Computed values

Ca2In (I4/mmm, no. 139); rev-vdW-DF2; unit-cell volume (Z = 2): 193.7 Å³; volume per atom: 32.29 Å³
TaW2S4 (C2/m, no. 12); r²SCAN+D3(BJ); unit-cell volume: 227.4 Å³; number of formula units Z: 2
B21O24N5 (C2); HSE06; unit-cell volume: 1981 Å³; number of formula units Z: 2; volume per atom: 19.81 Å³
Nb4N3 (Fmmm); LDA; unit-cell volume: 321.5 Å³; number of formula units Z: 4; volume per atom: 11.48 Å³
Sc4CSe2S (Cmmm, no. 65); SG4; unit-cell volume: 277.7 Å³; number of atoms in the cell: 16
AlNpF6 (Fm-3m, no. 225); r²SCAN+U; unit-cell volume (Z = 4): 561.9 Å³
Ca3Cr2Si3O12 (Ia-3d, no. 230); r²SCAN+U; unit-cell volume (160 atoms): 1731 Å³; volume per atom: 10.82 Å³
Co4MnS8 (C2/m, no. 12); r2SCAN; unit-cell volume: 405.3 Å³; number of formula units Z: 2